| compound | symmetry | functional | result |
|---|---|---|---|
| SrAgAuZn | R3m | r2SCAN meta-GGA | zinc electric field gradient (V_zz) 7.13 ×10²¹ V/m²; η of the EFG at Zn 0.00; absolute value of the nuclear quadrupole coupling constant of zinc 21.0 MHz; highest nuclear quadrupole resonance frequency of zinc 6.31 MHz |
| SrZnAl | Pnma | r2SCAN meta-GGA | average QTAIM atomic volume of Sr 20.2 Å³; average QTAIM atomic volume of Zn 27.1 Å³; average QTAIM atomic volume of Al 25.3 Å³ |